DFT results

rhombohedral tetracesium lead hexabromide / r2SCAN+rVV10 (remark: the highest polar mode's) / TO phonon at Γ 108 cm⁻¹
CdCl2 (R-3m) / BLYP (remark: it relaxed far from the starting structure; the highest polar mode's) / TO phonon at Γ 202 cm⁻¹
zinc blende gallium nitride / HSEsol / TO phonon at Γ 564 cm⁻¹ [experiment: zone-centre TO phonon 552 cm⁻¹ (zincblende)]